Calculated properties

PdY₃Ge₃ (C2/m, No. 12) | r²SCAN | C46 5.1 GPa